At the DFT (r2SCAN) level, MgTi4C3N2 (space group C2/m) shows a volume of the unit cell (40 atoms) of 399.6 Å³. At the DFT-PBEsol level, Ta3SbO8F4 (space group Fmmm) shows a unit cell volume (64 atoms) of 956.4 Å³ and a volume per atom of 14.94 Å³. At the r2SCAN+rVV10 level, Ag2GaAlTe4 (space group I-4) shows a volume of the conventional unit cell of 484.2 Å³, a number of formula units Z of 2 and a volume per atom of 30.26 Å³. At the DFT-PBEsol level, ordered Mg0.25Hg0.75Te (space group Amm2) shows a volume of the unit cell of 547.6 Å³, a number of atoms in the cell of 16 and a volume per atom of 34.22 Å³.